DFT results

* rhombohedral TiPbCl₆ [R3]: PBE+D3(BJ) unit cell volume (hexagonal axes, 24 atoms) 657.2 Å³
* rhombohedral TaAlCa₂O₆ [R3̄]: HSE06 cell volume (hexagonal axes, 30 atoms) 333.0 Å³